Computed values

Within r2SCAN+rVV10, Ce(HPO3)2 (P-3m1) is found to have a conventional cell volume of 148.4 Å³, a number of formula units Z of 1 and a volume per atom of 13.49 Å³.
Within MS2, Ti2SiSb3 (P-4m2) is found to have a conventional cell volume of 116.3 Å³, a number of formula units Z of 1 and a volume per atom of 19.38 Å³.
Within MACE-MPA-0+D3(BJ) (machine-learned potential), CsLiZnS2 (I-4m2) is found to have a conventional cell volume (Z = 2) of 226.0 Å³.
Within DFT-r2SCAN, Lu16Zr15SnO56 (Cm) is found to have a conventional cell volume (Z = 2) of 2772 Å³.
Within MACE-MPA-0 (machine-learned potential), LiAg3Ir2O6 (C2/m) is found to have a conventional cell volume of 314.3 Å³ and a number of atoms in the cell of 24.
Within DFT-r2SCAN, ordered Sr0.5Ca0.5N2 (C2) is found to have a conventional cell volume of 168.4 Å³ and a number of atoms in the cell of 12.
HfAuCuIn (F-43m) was studied in DFT-PBEsol, where its conventional cell volume (Z = 4) equals 278.3 Å³ and its volume per atom equals 17.39 Å³.
Within MACE-MPA-0 (machine-learned potential), Ga4BNP4 (R3m) is found to have a conventional cell volume (hexagonal axes) of 516.3 Å³ and a number of atoms in the cell of 30.
CaZnOS (P63mc) was studied in DFT-r2SCAN, where its conventional cell volume (8 atoms) equals 138.1 Å³.
Within r2SCAN+U, GaMoO4 (I41md) is found to have a conventional cell volume (24 atoms) of 254.6 Å³ and a volume per atom of 10.61 Å³.
Pu(BF4)3 (P63/m) was studied in DFT-r2SCAN, where its conventional cell volume (Z = 2) equals 410.6 Å³.
RbLi2Sb (Pmmn) was studied in DFT-r2SCAN, where its conventional cell volume (Z = 2) equals 237.6 Å³ and its volume per atom equals 29.70 Å³.
GeSb2S4 (R3m) was studied in r2SCAN+rVV10, where its conventional cell volume (hexagonal axes, Z = 3) equals 488.9 Å³ and its volume per atom equals 23.28 Å³.
Within r2SCAN+rVV10, ordered AcAs0.5P0.5 (P63/mmc) is found to have a conventional cell volume (8 atoms) of 259.2 Å³.
tetragonal Mo5Si3 (I4/mcm) was studied in optB88-vdW, where its conventional cell volume (32 atoms) equals 464.0 Å³ and its volume per atom equals 14.50 Å³.
Within MACE-MPA-0 (machine-learned potential), AgSn2Se3 (C2/c) is found to have a conventional cell volume (24 atoms) of 597.3 Å³ and a volume per atom of 24.89 Å³.
RaCu2O4 (Fmmm) was studied in r2SCAN+U, where its conventional cell volume equals 464.8 Å³ and its number of atoms in the cell equals 28.
C26H16S2 (P2/c) was studied in rVV10, where its conventional cell volume equals 897.6 Å³ and its number of atoms in the cell equals 88.
Pa2CrSi2 (Amm2) was studied in DFT-r2SCAN, where its conventional cell volume (Z = 8) equals 778.0 Å³.
Within MACE-MPA-0 (machine-learned potential), InAl7N8 (P4/mmm) is found to have a conventional cell volume of 145.5 Å³, a number of formula units Z of 1 and a volume per atom of 9.092 Å³.
BaAgScTe3 (Cmcm) was studied in r2SCAN+rVV10, where its conventional cell volume equals 727.2 Å³ and its number of formula units Z equals 4.
rutile GeO2 (P42/mnm) was studied in LAK, where its conventional cell volume equals 57.55 Å³ and its number of atoms in the cell equals 6.
Hf3Pd12In (P4/mmm) was studied in DFT-r2SCAN, where its conventional cell volume (16 atoms) equals 253.3 Å³.
Within DFT-PBEsol, Ca4MgAg (P4/mmm) is found to have a conventional cell volume (6 atoms) of 189.2 Å³.
Within DFT-PBEsol, B2Te5 (I4/m) is found to have a conventional cell volume of 355.9 Å³ and a number of atoms in the cell of 14.
Ca3Cu4Si2 (C2/m) was studied in DFT-r2SCAN, where its conventional cell volume (18 atoms) equals 350.9 Å³ and its volume per atom equals 19.49 Å³.
MoSi2-type Zr2Pd was studied in optB88-vdW, where its conventional cell volume equals 121.7 Å³ and its number of formula units Z equals 2.
Within PET-MAD-S 1.6 (machine-learned potential), ordered In0.25Ga0.75Sb (P3m1) is found to have a conventional cell volume of 243.4 Å³, a number of atoms in the cell of 8 and a volume per atom of 30.43 Å³.
SnGe (C2/m) was studied in DFT-r2SCAN, where its conventional cell volume equals 459.6 Å³, its number of formula units Z equals 8 and its volume per atom equals 28.73 Å³.
Within DFT-r2SCAN, Yb2CdPb (P4/mmm) is found to have a conventional cell volume (4 atoms) of 109.0 Å³.
PdPt (C2/m) was studied in HSE12s, where its conventional cell volume (Z = 4) equals 119.1 Å³.
LaBi3Sn3Se3S9 (R3c) was studied in DFT-r2SCAN, where its conventional cell volume (hexagonal axes) equals 3031 Å³, its number of atoms in the cell equals 114 and its volume per atom equals 26.59 Å³.